ZnIn2SnN4 [Pmm2] by r2SCAN => cell volume V (Z = 1) 117.1 Å³
cubic SnTi3 [Pm-3m] by r2SCAN => unit-cell volume 71.71 Å³, number of atoms in the cell 4, volume per atom 17.93 Å³
tetragonal Al4Fe17Ga4V7 [I4mm] by r2SCAN => cell volume (64 atoms) 782.7 Å³
monoclinic B4MoNb2Zr [C2/m] by PBEsol => cell volume (Z = 2) 194.6 Å³
cubic CoMnSnZr [F-43m] by PBEsol (remark: doubtful: the cells may be in different spin or electronic states, so their differences needn't come from the stated change) => cell volume 237.1 Å³, number of atoms in the cell 16
tetragonal Cs4Ge9 [I4mm] by HSE06 => cell volume V 976.8 Å³, number of formula units Z 2
tetragonal LaRuSi [P4/nmm] by SevenNet-0 (machine-learned potential) => unit cell volume (6 atoms) 128.6 Å³
monoclinic BrClIY [C2] by r2SCAN+D3(BJ) => cell volume V (16 atoms) 600.1 Å³, volume per atom 37.51 Å³
monoclinic KNa3O8 [C2/m] by r2SCANh => unit cell volume 339.6 Å³, number of formula units Z 2
rhombohedral CNNaS [R3m] by RPBE => conventional cell volume (hexagonal axes, 12 atoms) 270.2 Å³, volume per atom 22.51 Å³
hexagonal C2SiZr [P6_3mc] by SevenNet-0 (machine-learned potential) => unit cell volume 105.3 Å³, number of formula units Z 2
FrAcPo2 [R-3m] by r2SCAN+rVV10 => cell volume V (hexagonal axes, Z = 3) 590.5 Å³